DFT results

Task: estimate the PBEsol+DMFT result for Al2Co3Ti in P4/mmm.
Answer: electronic specific heat coefficient 17.586 mJ/(mol K²)

Task: estimate the PBEsol+DMFT result for TiZrAs in I4/mmm.
Answer: electronic specific heat coefficient 4.476 mJ/(mol K²)

Q: What does PBEsol+DMFT give for Zr4Pt2NiPd in Pm (-0.8% biaxial strain in the (001) plane)?
A: The electronic specific heat coefficient is 14.944 mJ/(mol K²).

Task: estimate the PBEsol+DMFT result for NbHfSe2Te2 in P-3m1.
Answer: electronic specific heat coefficient 11.466 mJ/(mol K²)

Q: What does PBEsol+DMFT give for GaMn2Ta in P4/mmm ((001)-plane biaxial strain: +2.4%)?
A: The electronic specific heat coefficient is 37.652 mJ/(mol K²).

Task: estimate the PBEsol+DMFT result for BaSr2RhO5 in Immm.
Answer: electronic specific heat coefficient 20.448 mJ/(mol K²)

Task: estimate the PBEsol+DMFT result for ZnNiLa2 in Amm2 (at p = 3 GPa).
Answer: electronic specific heat coefficient 9.964 mJ/(mol K²)

Task: estimate the PBEsol+DMFT result for YLuNi2In4 in Amm2.
Answer: electronic specific heat coefficient 8.376 mJ/(mol K²)

Q: What does PBEsol+DMFT give for PdAu2Sn2Sb2 in C2/m?
A: The electronic specific heat coefficient is 7.476 mJ/(mol K²).

Task: estimate the PBEsol+DMFT result for SnFeRuZr in F-43m.
Answer: electronic specific heat coefficient 0.892 mJ/(mol K²)

Task: estimate the PBEsol+DMFT result for FeCr2 in Fmmm.
Answer: electronic specific heat coefficient 46.68 mJ/(mol K²)

Q: What does PBEsol+DMFT give for Al2CoPd2MnTi2 in P-4m2?
A: The electronic specific heat coefficient is 15.632 mJ/(mol K²).

Q: What does PBEsol+DMFT give for Ru2SrGe2 in I4/mmm?
A: The electronic specific heat coefficient is 5.340 mJ/(mol K²).

Task: estimate the PBEsol+DMFT result for an atomically thin sheet of V2PtS6 in C2/m (2L).
Answer: electronic specific heat coefficient 4.752 mJ/(mol K²)

Task: estimate the PBEsol+DMFT result for Cu2STe in P-4m2.
Answer: electronic specific heat coefficient 5.052 mJ/(mol K²)

Task: estimate the PBEsol+DMFT result for CuAgPtCo in Pmm2.
Answer: electronic specific heat coefficient 92.28 mJ/(mol K²)

Task: estimate the PBEsol+DMFT result for TaNbW2C3 in R3m.
Answer: electronic specific heat coefficient 7.448 mJ/(mol K²)

Q: What does PBEsol+DMFT give for VTiO4 in I4_1md?
A: The electronic specific heat coefficient is 38.226 mJ/(mol K²).

Q: What does PBEsol+DMFT give for TiWSe2Te2 in P-6m2?
A: The electronic specific heat coefficient is 5.208 mJ/(mol K²).

Q: What does PBEsol+DMFT give for SnNbSeTe3 in P3m1?
A: The electronic specific heat coefficient is 16.350 mJ/(mol K²).

Q: What does PBEsol+DMFT give for TiHf2C2 in R-3m?
A: The electronic specific heat coefficient is 4.295 mJ/(mol K²).

Q: What does PBEsol+DMFT give for Pt2MoW in P4/mmm (constrained to the WMoRh2 lattice)?
A: The electronic specific heat coefficient is 9.632 mJ/(mol K²).

Task: estimate the PBEsol+DMFT result for the (110) surface of TaCo2In in Fm-3m (4.3 Å film).
Answer: electronic specific heat coefficient 15.280 mJ/(mol K²)

Q: What does PBEsol+DMFT give for Ti2Br4ICl in Pm?
A: The electronic specific heat coefficient is 36.632 mJ/(mol K²).

Task: estimate the PBEsol+DMFT result for Mo4CaBaO8 in Amm2 (uniaxial [001] strain of +3.6%, laterally clamped).
Answer: electronic specific heat coefficient 16.11 mJ/(mol K²)

Q: What does PBEsol+DMFT give for Ru3IrO8 in Immm (remark: doubtful: the result may have an error that comes from the set-up or the analysis)?
A: The electronic specific heat coefficient is 56.83 mJ/(mol K²).

Task: estimate the PBEsol+DMFT result for Ru2ScP2 in I4/mmm.
Answer: electronic specific heat coefficient 4.675 mJ/(mol K²)

Task: estimate the PBEsol+DMFT result for ZnPdLa2As2O2 in P-4m2 (uniaxial strain ∥ [100]: -0.8%).
Answer: electronic specific heat coefficient 9.992 mJ/(mol K²)

Task: estimate the PBEsol+DMFT result for MnCrHf2 in Fm-3m (uniaxial strain ∥ [111]: -2%).
Answer: electronic specific heat coefficient 42.08 mJ/(mol K²)

Q: What does PBEsol+DMFT give for Ni2Se3 in R-3 ((0001)-plane biaxial strain: -0.5%)?
A: The electronic specific heat coefficient is 9.120 mJ/(mol K²).

Q: What does PBEsol+DMFT give for TiSc3N4 in P2/c (constrained to the Sc3CrN4 lattice)?
A: The electronic specific heat coefficient is 3.784 mJ/(mol K²).

Q: What does PBEsol+DMFT give for PdTa2 in I4/mcm?
A: The electronic specific heat coefficient is 8.106 mJ/(mol K²).